CaMg5Se6 [Cm, No. 8] was studied in rMS-RPBEl (remark: doubtful: it includes the strain energy of another functional's geometry), where its formation energy from the elements equals -1.33 eV atom⁻¹.